Sn2Al3RuSc3 (space group No. 189) | HSE | density of states N(E) averaged over approximately EF ± 0.2 eV: 0.203 states/eV per atom
SrZn2GaSi (space group I4mm), +1.6% uniaxial strain along [100] | MS0 | density of states N(E) averaged over approximately EF ± 0.2 eV: 0.242 states/eV per atom | energy relative to the unstrained structure: 0.858 meV atom⁻¹ | σ_uniaxial (tensile > 0): 1.471 GPa
Pd8SeS (space group No. 81) | BEEF-vdW | density of states N(E) averaged over approximately EF ± 0.2 eV: 0.504 states/eV per atom
Ta4Nb3 (space group I4/mmm) | HSE | density of states N(E) averaged over approximately EF ± 0.2 eV: 1.135 states/eV per atom